Calculated properties

1. Mg8In3Ga2 [No. 65]: r2SCAN meta-GGA interband ε2 (3 eV) 14, interband ε2 (5 eV) 2.1